First-principles data

At the r²SCAN level, KTa(PO4)2 [C2/m, #12] shows a net moment of 0.00 μB/formula unit.
At the r²SCAN level, HgZn3O4 [Pmn21, #31] shows a net moment of 0.00 μB/formula unit.
At the r2SCAN+rVV10 level, zinc metavanadate [R3, #146] shows a net moment of 0.00 μB/formula unit.
At the r2SCAN-L level, SrCoGaO6 [P-31c] (remark: another spin order may be lower) shows a net moment of 4.00 μB/formula unit.
According to GGA-PBEsol, Mn4Rh3AuSb4 [P-43m, #215] (remark: another spin order may be lower) has a net moment of 14.35 μB/formula unit.
At the r2SCAN+rVV10 level, Ag2CdSiSe4 [I-42m] shows a net moment of 0.00 μB/formula unit.
According to r²SCAN, Sc2Mg3Pb3 [P63/mcm, #193] has a net moment of 0.00 μB/formula unit.
According to HSE, Cu2HgGeSeS3 [Cm, #8] has a net moment of 0.00 μB/formula unit.
According to HSE, MnFe2Sn3 [Cmmm, #65] has a net moment of 8.88 μB/formula unit.
At the r²SCAN level, B1 magnesium sulphide shows a net moment of 0.00 μB/formula unit.
According to GGA-PBEsol, MgHg2CoO4 [Cm, #8] has a net moment of 0.00 μB/formula unit.
According to HSE, CsKOs2F12 [R-3m, #166] (remark: another spin order may be lower) has a net moment of 6.00 μB/formula unit.
According to r²SCAN, PtTi4N3 [P-6m2, #187] has a net moment of 0.00 μB/formula unit.
At the r²SCAN level, Be2Si2C3 [P42/nmc, #137] shows a net moment of 0.00 μB/formula unit.
According to r²SCAN, Ti4GaC2 [R-3m] has a net moment of 0.00 μB/formula unit.
According to vdW-DF3-opt2, RhSeI [P63mc, #186] has a net moment of 0.00 μB/formula unit.
According to r²SCAN, Ni4ZnSb2 [R3m, #160] has a net moment of 0.00 μB/formula unit.
According to r²SCAN, VMoCo6 [P4/mmm, #123] has a net moment of 2.73 μB/formula unit.
According to r²SCAN, Mg15Si [P-6m2] has a net moment of 0.00 μB/formula unit.
At the r²SCAN level, BaSrFeBiO6 [F-43m] (remark: not the ground state) shows a net moment of 3.04 μB/formula unit.
At the GGA-PBE level, FeSbS4 [Cmmm, #65] shows a net moment of 0.00 μB/formula unit.
At the r²SCAN level, TlSbSe2 [P21/c, #14] shows a net moment of 0.00 μB/formula unit.
According to r²SCAN, KBeVO4 [I-4, #82] has a net moment of 0.00 μB/formula unit.
According to r²SCAN, Ba6Mg7H26 [Immm] has a net moment of 0.00 μB/formula unit.